Computed values

## wurtzite CdO
B1WC results
cell volume V (4 atoms): 64.23 Å³
volume per atom: 16.06 Å³

## tetragonal SrY11Zn2Se10 (No. 129)
r2SCAN meta-GGA results
conventional cell volume: 1181 Å³
number of atoms in the cell: 48

## trigonal Cs3ClBr2 (No. 164)
r2SCAN meta-GGA results
unit cell volume (Z = 1): 281.2 Å³

## Ni2Se3 (R-3c)
r2SCAN+rVV10 results
conventional cell volume (hexagonal axes): 512.3 Å³
number of atoms in the cell: 30
volume per atom: 17.08 Å³

## AsSeCl (C2/m)
HSE06+D3(BJ) results
volume of the conventional unit cell: 283.2 Å³
number of formula units Z: 4

## trigonal ZrTiVN3 (No. 156)
MACE-MPA-0 (machine-learned potential) results
unit cell volume: 60.74 Å³
number of atoms in the cell: 6

## InAlSe3 (P61)
r2SCAN meta-GGA results
unit cell volume (30 atoms): 818.4 Å³

## monoclinic Hf2SSeTe2 (No. 6)
rVV10 results
unit cell volume: 166.9 Å³
number of formula units Z: 1
volume per atom: 27.82 Å³